DFT results

* DyRh4B4 in P4_2/nmc, no. 137: DFT-r2SCAN elastic stiffness constant C11 442 GPa, elastic stiffness constant C12 144 GPa, elastic stiffness constant C13 154 GPa, elastic stiffness constant C33 424 GPa, elastic stiffness constant C44 75.2 GPa, elastic stiffness constant C66 98.6 GPa
* B1 DyAs: r2SCAN, with independent particles imaginary refractive index k of the film at 193 nm 2.25, real part of the film's complex refractive index at 193 nm 1.76
* B6P5N in P-62m, no. 189: GFN1-xTB (tight binding) harmonic mean of the directional hole effective masses 0.295 m₀, largest normal-mode wavenumber at the simulation cell's Brillouin-zone center 1087 cm⁻¹
* C14H12CuN4O4 in C2/c, no. 15: r2SCAN+rVV10 K0 21 GPa
* La4CoAg2 in C2/m, no. 12, under 8 GPa: DFT-r2SCAN (remark: doubtful: the average over energy may be far from the value at the Fermi level itself, and can even change the other way) density of states within about 0.2 eV of the Fermi energy 0.864 states/eV per atom
* Nb2Ru5B2Sb in P4/mbm: DFT-r2SCAN heat of formation -0.5 eV/atom
* Fe7Co in Pmmm, no. 47: r2SCAN with spin–orbit coupling magnetocrystalline anisotropy energy per unit volume 0.21 MJ/m³, magnetocrystalline energy 0.015 meV per magnetic atom, magnetocrystalline anisotropy field μ₀H_A 0.21 T, dimensionless magnetic hardness (κ) 0.20, upper limit of the energy product 392 kJ/m³, net spin magnetization 2.55 T
* Au2Zn2Sn in P4/mbm, no. 127: DFT-r2SCAN mean Au Bader volume 21.8 Å3, mean Zn Bader volume 12.8 Å3, mean Sn Bader volume 21.2 Å3
* HfAgSn2 in P4/mmm, no. 123: DFT-PBEsol lowest zone-centre optic mode frequency (negative when imaginary) 82.26 cm⁻¹, ab-plane electron-phonon resistivity at 300 K 26.70 μΩ cm, c-axis resistivity due to electron-phonon scattering at 300 K 24.98 μΩ cm, electron-phonon interaction constant lambda 0.707, electronic mean free path at T = 300 K 5.533 nm
* Zr2Co2FeNi in C2/m, no. 12: EAM (force field) lowest zone-centre optic mode frequency (negative when imaginary) 111.0 cm⁻¹
* CsRb2SbCl6 in R3, no. 146: r2SCAN+rVV10 calculated E_gap 3.9 eV
* LiPd6Be5 in Immm, no. 71: DFT-r2SCAN V/N 11 Å³/atom
* TiO2 in Pnma: r2SCAN shifted to the HSE06 gap direct absorption onset at α = 1 μm⁻¹ 4.96 eV, calculated onset–gap separation (E_onset − E_gap) 0.19 eV, direct absorption onset at α = 10 μm⁻¹ 5.08 eV, direct-transition absorption coefficient α(589 nm) 0.00 per μm, photovoltaic efficiency limit of a 0.5 μm film from direct optical transitions 0.0 %
* P42/mnm MgTa2O6(100) on P213 RuSi(100): r2SCAN+rVV10 with HSE06 band edges valence band offset of MgTa2O6 with respect to RuSi -3.19 eV, conduction band offset of MgTa2O6 with respect to RuSi 0.56 eV
* 1T-VS2: r2SCAN+rVV10 real relative permittivity (n² − k²) at 633 nm 6.2, absorptive part ε2 of the complex permittivity for 633 nm light 14
* HfCo2Si2 in I4/mmm, no. 139: PBEsol with spin–orbit coupling phonon energy at 50% accumulation of the 77 K electrical resistivity 14 meV
* plattnerite (PbO2): r2SCAN with spin–orbit coupling (remark: The undoped crystal's own electrons and holes change the coefficient by 10 μV/K or more up to 10²⁰ per cm³ at 300 K, up to 10²¹ at 600 K and up to 10²¹ at 900 K, and the second set's often at heavier doping and lower temperature too. Those values, of which some even have their sign reversed, hang on the overlap, and on giving electrons and holes the same relaxation time. r2SCAN can close a real gap) undoped a-axis Seebeck coefficient at 300 K -26 uV/K, undoped a-axis Seebeck coefficient at 600 K -13 uV/K, undoped a-axis Seebeck coefficient at 900 K -10 uV/K, c-axis Seebeck coefficient αc (undoped, T = 300 K) -22 uV/K, c-axis Seebeck coefficient αc (undoped, T = 600 K) -33 uV/K, c-axis Seebeck coefficient αc (undoped, T = 900 K) -35 uV/K
* ZnZrNb2O8 in P2, no. 3, Li on the Zn site: DFT-HSE06 (0/-1) level relative to the valence band maximum 0.79 eV, (0/-1) level's depth below the conduction band minimum 4.07 eV
* HfZnGe2 in P4/nmm, no. 129: DFT-r2SCAN V/N 17 Å³/atom
* CsSbS2 in P21/c: r2SCAN+rVV10 size of the Sb NMR quadrupolar coupling CQ 373 MHz, max. NQR freq. (Sb) 105 MHz
* Cu3VTe3S in R3m, (11-20) surface, ending in Te (out of CuTe) over Cu (out of CuTe) and CuVTeS: DFT-r2SCAN tensile surface stress τ averaged over in-plane directions 0.2 N/m
* CaScNi2Ga2 in P-3m1: DFT-r2SCAN lowest zone-centre optic mode frequency (negative when imaginary) 94.53 cm⁻¹
* Sr2Au3GaAl4 in P-4m2: DFT-r2SCAN ρλ along the worst axis 34.3 ×10⁻¹⁶ Ω m²
* Rb3Tb2DyTe6 in C2/m, no. 12: DFT-HSE06 (remark: 4f levels left out) calculated direct band gap 2.59 eV, calculated SOC-corrected band gap 1.63 eV, calculated smallest same-k valence-to-conduction gap with SOC 2.47 eV
* CdIn4Sb4Se in R3m, no. 160: r2SCAN with spin-orbit coupling band gap calculated with r2SCAN including spin-orbit coupling 0.00 eV
* AgMn2InSe4 in I-42m: r2SCAN+rVV10 Vzz(In) -2.26 ×10²¹ V/m², ηQ(In) 0.00, size of the In NMR quadrupolar coupling CQ 42.2 MHz, max. NQR freq. (In) 7.03 MHz, Vzz(Se) 14.2 ×10²¹ V/m², ηQ(Se) 0.07
* Sn3HfSSe7 in Cm, +1% uniaxial strain along [010]: DFT-HSE06 calculated E_gap 0.6 eV
* Gd2SCl4 in C2/c, no. 15: DFT-r2SCAN TCW -1.1 K
* Hf3GeO8 in I-42m, Nb on Hf's site, site 4d at 0 0.5 0.25: r2SCAN with HSE06 band edges (remark: further charges may be stable) (+1/0) level relative to the valence band maximum 3.90 eV, (+1/0) level's depth below the conduction band minimum 2.48 eV, (0/-1) level relative to the valence band maximum 4.45 eV
* TlNdSe2 in R-3m, no. 166: r2SCAN with spin–orbit coupling ratio of electrical conductivity to relaxation time at 900 K without doping 0.0021 ×10¹⁸ per Ω m s
* Pd2MnIn in Pmma, no. 51: DFT-r2SCAN V/N 16 Å³/atom
* Ti2GaB6 in R-3m: DFT-HSE06 density of states within about 0.2 eV of the Fermi energy 0.150 states/eV per atom